compound, space group, theory, result
TaRuAl, Imma, HSEsol, cell volume V (Z = 4) 178.1 Å³; volume per atom 14.84 Å³
orthorhombic ordered ZrTe0.25Se0.75, Pmm2, r²SCAN, unit cell volume 168.6 Å³; number of atoms in the cell 8
trigonal ordered ZnS0.5Se0.5, P3m1, Stillinger-Weber (force field), unit-cell volume (4 atoms) 85.71 Å³; volume per atom 21.43 Å³
orthorhombic Ti13Ba2O22, Cmce, PBEsol, unit cell volume 1606 Å³; number of formula units Z 4; volume per atom 10.85 Å³